r²SCAN+rVV10 predicts that Fr4BeBi2 (R-3m) has a m* of holes parallel to the (001) plane of 1.2 m_0 and a hole effective mass along c of 1.3 m_0.
r²SCAN predicts that SrMg2V2O8 (I41cd) has a m* of holes parallel to the (001) plane of 15 m_0 and a hole effective mass along c of 5.8 m_0.
r²SCAN gives CsK2Ho(PO4)2 (No. 164) a m* of holes parallel to the (001) plane of 7.2 m_0 and a hole effective mass along c of 4.2 m_0.
r²SCAN+U gives K2Co3(SO4)3(OH)2·2H2O (No. 36) a hole effective mass along c of 13 m_0 and a m_h* (∥ b) of 40 m_0.
r²SCAN+rVV10 gives Sr4BiI5 (No. 12) a m_h* (∥ b) of 0.27 m_0, an effective hole mass along a direction tilted 2° from the c axis of 3.2 m_0 and an effective mass of holes at 2° to the bc-plane normal of 18 m_0.
r²SCAN+U gives KBeCrO3 (No. 11) a m_h* (∥ b) of 3.1 m_0, an effective mass of holes at 14° to the bc-plane normal of 16 m_0 and an effective hole mass along a direction tilted 14° from the c axis of 29 m_0.
r²SCAN+U gives Bi3FeO6 (No. 36) a m_h* (∥ b) of 1.8 m_0, a m_h* along a of 2.0 m_0 and a hole effective mass along c of 2.0 m_0.
r²SCAN+U gives CrGeRuO6 (No. 102) a m* of holes parallel to the (001) plane of 1.6 m_0 and a hole effective mass along c of 11 m_0.
r²SCAN gives Dy3InS6 (No. 58) a m_h* (∥ b) of 1.1 m_0, a hole effective mass along c of 1.4 m_0 and a m_h* along a of 1.6 m_0.
r²SCAN+rVV10 gives Cs2IrCl4F2 (No. 12) a hole effective mass at 16° from the a axis of 6.8 m_0, a m_h* (∥ b) of 14 m_0 and a hole eff. mass (16° from ab-plane normal) of 14 m_0.
r²SCAN+rVV10 predicts that C4H4N8O2 (No. 14) has a hole effective mass at 14° from the a axis of 1.8 m_0, a m_h* (∥ b) of 4.0 m_0 and a hole eff. mass (14° from ab-plane normal) of 9.8 m_0.
r²SCAN predicts that CdZn2O3 (No. 9) has an effective mass of holes at 8° to the bc-plane normal of 1.3 m_0, a m_h* (∥ b) of 1.9 m_0 and an effective hole mass along a direction tilted 8° from the c axis of 2.1 m_0.